DFT results

r2SCAN+SOC predicts that WSi (P4/nmm, no. 129) has a volume of the conventional unit cell of 55.96 Å³ and a number of atoms in the cell of 4.
r2SCAN+D4 gives monoclinic Cu2SnS3 a unit cell volume (24 atoms) of 473.5 Å³.
GFN1-xTB (tight binding) gives Mo2S3Se (P-3m1, no. 164) (remark: doubtful: it relaxed to a cell whose proportions differ from the given one's by over 8%) a unit cell volume of 222.1 Å³ and a number of formula units Z of 2.
PBE gives Sc4Ga3BN8 (Pm, no. 6) a volume of the conventional unit cell (Z = 1) of 197.9 Å³ and a volume per atom of 12.37 Å³.
r2SCAN+rVV10 gives Rb6Au3ICl2 (C2/m, no. 12) a cell volume V (Z = 2) of 957.4 Å³.
PBE gives Au3Cl2Br (I4/mmm, no. 139) a unit cell volume (Z = 2) of 281.8 Å³.
PBE gives eitelite Na2Mg(CO3)2 a unit cell volume (hexagonal axes) of 359.7 Å³ and a number of formula units Z of 3.
PET-OMAD-S (machine-learned potential) gives ScHf2Cu3 (P4/mmm, no. 123) a unit cell volume (6 atoms) of 98.70 Å³.
r2SCAN gives CuNiO2 (P63/mmc, no. 194) a unit-cell volume (8 atoms) of 82.56 Å³ and a volume per atom of 10.32 Å³.
PET-OMat-S (machine-learned potential) predicts that RuIr (P-3m1, no. 164) has a volume of the unit cell of 56.61 Å³, a number of formula units Z of 2 and a volume per atom of 14.15 Å³.
PET-OMat-S (machine-learned potential) predicts that Pd6In (R-3, no. 148) has a unit cell volume (hexagonal axes) of 338.8 Å³ and a number of atoms in the cell of 21.
PET-OMAD-S (machine-learned potential) gives Mg2AuInS4 (Amm2, no. 38) a unit-cell volume (Z = 2) of 368.5 Å³.
PBEsol predicts that Co5Hg (Cmmm, no. 65) has a conventional cell volume of 142.3 Å³, a number of atoms in the cell of 12 and a volume per atom of 11.86 Å³.
MACE-MPA-0 (machine-learned potential) predicts that Sc3PtGa5 (P-62m, no. 189) has a unit-cell volume (Z = 1) of 160.8 Å³ and a volume per atom of 17.87 Å³.
r2SCAN gives Pr3ErO6 (Ia-3, no. 206) a unit cell volume of 1350 Å³, a number of formula units Z of 8 and a volume per atom of 16.87 Å³.
LDA predicts that rock-salt PbTe has a unit cell volume of 260.6 Å³ and a number of atoms in the cell of 8.